DFT results

formula; symmetry; theory; volume [Å³ per atom]
LiCuS; Cmme; r²SCAN+D4; 16.7